{"compound": "ZrMn3FePt5", "space_group": "#6", "method": "r²SCAN", "volume of the unit cell [Å³]": 153.0, "number of formula units Z": 1, "volume per atom [Å³]": 15.30}
{"compound": "CaAsTe3", "space_group": "#148", "method": "PBE+D3(BJ)", "volume of the unit cell (hexagonal axes) [Å³]": 978.7, "number of formula units Z": 6, "volume per atom [Å³]": 32.62}
{"compound": "Y3AlN", "space_group": "#221", "method": "r²SCAN", "volume of the unit cell (Z = 1) [Å³]": 108.5}
{"compound": "CAuClSe", "space_group": "#63", "method": "rVV10", "volume of the unit cell [Å³]": 415.0, "number of formula units Z": 4, "volume per atom [Å³]": 25.94}
{"compound": "AlGe2N3", "space_group": "#62", "method": "r²SCAN", "volume of the unit cell (24 atoms) [Å³]": 300.5, "volume per atom [Å³]": 12.52}
{"compound": "Si5Ge3C2", "space_group": "Cm", "method": "GFN1-xTB (tight binding)", "volume of the unit cell [Å³]": 356.4, "number of atoms in the cell": 20, "volume per atom [Å³]": 17.82}
{"compound": "La2Cu2Pb", "space_group": "Cmmm", "method": "r²SCAN", "volume of the unit cell [Å³]": 248.6, "number of formula units Z": 2}
{"compound": "Al5P3As2", "space_group": "Cm", "method": "DFT-LDA", "volume of the unit cell (20 atoms) [Å³]": 417.9}
{"compound": "TbSnO3Cl", "space_group": "#12", "method": "r2SCANh", "volume of the unit cell (24 atoms) [Å³]": 387.8, "volume per atom [Å³]": 16.16}
{"compound": "InAlPAs", "space_group": "#160", "method": "PET-OMat-S+D3(BJ) (machine-learned potential)", "volume of the unit cell (hexagonal axes) [Å³]": 288.8, "number of formula units Z": 3, "volume per atom [Å³]": 24.07}
{"compound": "La2AsBr2", "space_group": "#12", "method": "vdW-DF-cx", "volume of the unit cell [Å³]": 319.1, "number of atoms in the cell": 10}
{"compound": "Hf6AlGaN", "space_group": "#156", "method": "GGA-PBEsol", "volume of the unit cell [Å³]": 161.2, "number of atoms in the cell": 9}
{"compound": "SiSF8", "space_group": "#146", "method": "r2SCAN+rVV10", "volume of the unit cell (hexagonal axes, 30 atoms) [Å³]": 427.2, "volume per atom [Å³]": 14.24}
{"compound": "Li2CdSiSe4", "space_group": "#121", "method": "DFT-LDA", "volume of the unit cell [Å³]": 363.5, "number of atoms in the cell": 16}
{"compound": "HgAu2GeSeS3", "space_group": "#8", "method": "HSE", "volume of the unit cell (16 atoms) [Å³]": 408.6, "volume per atom [Å³]": 25.54}
{"compound": "Cs2SiTe3", "space_group": "#12", "method": "GGA-PBE", "volume of the unit cell [Å³]": 1196, "number of formula units Z": 4}